Calculated properties

Within r2SCAN+rVV10, MgAl2Se2S2 (R-3m) is found to have a monolayer thickness excluding van der Waals radii of 9.18 Å, a monolayer strain on release from the crystal of 0.0 %, an interlayer d-spacing of the bulk of 12.55 Å and a shortest interlayer contact of 4.03 Å.

Fe(CO3)(SO4) (P-1) was studied in r2SCAN+U+rVV10, where its monolayer thickness excluding van der Waals radii equals 9.64 Å, its interlayer d-spacing of the bulk equals 7.87 Å and its shortest interlayer contact equals 2.99 Å.

Ca2Ni (Pnma) was studied in r2SCAN+rVV10, where its monolayer thickness excluding van der Waals radii equals 4.59 Å, its interlayer d-spacing of the bulk equals 7.25 Å and its shortest interlayer contact equals 3.95 Å.

PtVTe4 (P2/m) was studied in r2SCAN+rVV10, where its monolayer thickness excluding van der Waals radii equals 3.26 Å, its interlayer d-spacing of the bulk equals 5.76 Å and its shortest interlayer contact equals 3.61 Å.

KTaOI4 (C2) was studied in r2SCAN+rVV10, where its monolayer thickness excluding van der Waals radii equals 3.97 Å, its monolayer strain on release from the crystal equals 0.0 %, its interlayer d-spacing of the bulk equals 6.99 Å and its shortest interlayer contact equals 4.09 Å.

RaAl2Br8 (P2/c) was studied in r2SCAN+rVV10, where its monolayer thickness excluding van der Waals radii equals 5.70 Å, its interlayer d-spacing of the bulk equals 8.15 Å and its shortest interlayer contact equals 3.84 Å.

Within r2SCAN+rVV10, CsNaO (P4/nmm) (remark: The free layer's ionisation energy lies outside the usual range, so it may be wrong) is found to have a monolayer thickness excluding van der Waals radii of 5.37 Å, a monolayer strain on release from the crystal of -1.3 %, an interlayer d-spacing of the bulk of 8.03 Å and a shortest interlayer contact of 3.94 Å.